DFT results

## O5S2Tb2Ti2 (space group I4/mmm)
r²SCAN results
wavenumber of the highest-lying longitudinal polar phonon: 1027 cm-1